Computed values

[rVV10] Al1 B3 P4 (space group Amm2): unit cell volume (Z = 4) = 595.0 Å³
[GFN1-xTB (tight binding)] GaB3N2P2 (space group Cm): unit cell volume (Z = 2) = 171.6 Å³
[PBEsol] In1 Sr6 Zn1 (space group Cmmm): unit cell volume (16 atoms) = 654.5 Å³
[r2SCAN] ZrTa2N (space group Cmmm): unit cell volume = 126.4 Å³, number of atoms in the cell = 8
[r²SCAN+rVV10] Ag1 Ho1 S1 Se1 (space group P3m1): unit cell volume (Z = 1) = 97.04 Å³, volume per atom = 24.26 Å³
[r2SCAN] Ti6Al2O (space group P-3m1): unit cell volume (Z = 1) = 134.9 Å³
[AM05] ordered MgS0.8Te0.2 (space group I-4): unit cell volume (20 atoms) = 491.6 Å³, volume per atom = 24.58 Å³
[r2SCAN] Rh1 Si2 Y2 (space group C2/m): unit cell volume (20 atoms) = 392.6 Å³, volume per atom = 19.63 Å³
[PBEsol] Al5 Ni4 Pt1 (space group P4/m): unit cell volume (10 atoms) = 122.5 Å³
[r2SCAN] Ce1 Hg3 (space group P63/mmc) (remark: doubtful): unit cell volume (Z = 2) = 202.7 Å³, volume per atom = 25.33 Å³
[SCAN] CoIrGa6 (space group Pmn21): unit cell volume = 258.0 Å³, number of formula units Z = 2, volume per atom = 16.13 Å³
[HSE06] BiAlO3 (space group R3m): unit cell volume (hexagonal axes, Z = 3) = 167.7 Å³